Simulation summary

1. B12 Br1 H12 Rb3 (R-3m, no. 166): r²SCAN energy above hull 0.0 meV/atom, cohesive energy 4.31 eV/atom, density 2.33 g/cm³
2. C9H9Cl2N3O3S (P-1): r²SCAN+rVV10 energy above hull 284 meV/atom, cohesive energy 4.70 eV/atom, density 1.75 g/cm³
3. CaAgP (Pnma): r²SCAN energy above hull 12 meV/atom, cohesive energy 3.64 eV/atom, density 4.96 g/cm³
4. Ag3 Bi2 K3 (R-3m, no. 166): r²SCAN+rVV10 energy above hull 6 meV/atom, cohesive energy 2.48 eV/atom, density 5.75 g/cm³, formation energy with spin-orbit coupling -0.300 eV/atom
5. O3 Pb1 Zr1 (R-3c, no. 167): r²SCAN energy above hull 50 meV/atom, cohesive energy 6.10 eV/atom, density 8.13 g/cm³, formation energy with spin-orbit coupling -2.628 eV/atom [experimental value: O3 Pb1 Zr1 (Pbam): density 8.3 g/cm³]
6. Na3 O6 Tm2 Y1 (C2/m, no. 12): r²SCAN (remark: 4f levels left out) energy above hull 6 meV/atom, density 6.12 g/cm³
7. As2 Ca1 In2 (P6_3/mmc, no. 194): r²SCAN+rVV10 energy above hull 0.0 meV/atom, cohesive energy 3.50 eV/atom, density 5.27 g/cm³
8. YOs3O9 (P21/m): r²SCAN energy above hull 0.0 meV/atom, cohesive energy 5.82 eV/atom, density 8.72 g/cm³, formation energy with spin-orbit coupling -1.672 eV/atom
9. Dy1 Mn2 O5 (Pbam, no. 55): r²SCAN+U (remark: 4f levels left out) energy above hull 0.0 meV/atom, density 6.70 g/cm³, net moment without 4f moments 0.00 μB per formula unit [experimental value: density 6.6 g/cm³ (X-ray)]
10. In2 O6 Rb3 Tl1 (C2/m, no. 12): r²SCAN energy above hull 2 meV/atom, cohesive energy 3.71 eV/atom, density 6.83 g/cm³, formation energy with spin-orbit coupling -1.521 eV/atom
11. ZnMoO4·H2O (C2/c): r²SCAN energy above hull 9 meV/atom, cohesive energy 4.55 eV/atom, density 3.75 g/cm³
12. Li2AcPuF8 (I-4): r²SCAN+U energy above hull 64 meV/atom, density 6.31 g/cm³
13. Li3NbSe4 (Pmn21): r²SCAN+rVV10 energy above hull 59 meV/atom, cohesive energy 3.94 eV/atom, density 3.60 g/cm³
14. Gd4 O7 Se3 Si2 (I4_1/amd, no. 141): r²SCAN energy above hull 0.0 meV/atom, cohesive energy 6.36 eV/atom, density 6.83 g/cm³
15. Au2 K1 Na3 P2 (Pm, no. 6): r²SCAN energy above hull 28 meV/atom, cohesive energy 2.76 eV/atom, density 5.04 g/cm³, formation energy with spin-orbit coupling -0.553 eV/atom
16. O3 P1 Rb1 (Cmcm, no. 63): r²SCAN energy above hull 67 meV/atom, cohesive energy 4.91 eV/atom, density 2.91 g/cm³